DFT results

Formula	Space group	Functional	Remark	Net magnetic moment [μB/formula unit]
trigonal PdRuMoO6	P312	r2SCAN	-	0.00
trigonal LaRuBr	P-3m1	r²SCAN+rVV10	the magnetic order is undecided	0.42
Nb2Pt3Co3	P-4m2	LDA	another spin order may be lower	0.54
Fe2CoNi3	P-3m1	HSEsol	another spin order may be lower	10.06
tetragonal LaBiOS2	-	r²SCAN+rVV10	-	0.00
monoclinic Sr3GaIrO7	Cm	r2SCAN	-	2.00
Ti6Al2N	I4/mmm	r2SCAN	the magnetic order is undecided	0.75
tetragonal Sc4AuTe2	I4/mcm	PBE	-	2.40
orthorhombic CsAgZrS3	Cmcm	r2SCAN	-	0.00
rhombohedral ScIn3S6	R-3	r²SCAN+rVV10	-	0.00
rhombohedral CaSc2Te4	R-3m	PBE	-	0.00
tetragonal CsPb2Cl5	I4/mcm	r²SCAN+rVV10	-	0.00
hexagonal NaEuAs	P-62m	r2SCAN	-	7.00
tetragonal Cs2GeI2Br4	I4/mmm	r²SCAN+rVV10	-	0.00
monoclinic LiBeF3	C2/c	r2SCAN	-	0.00
monoclinic Y4Nb3O12(AsO4)	C2	r²SCAN+rVV10	-	0.00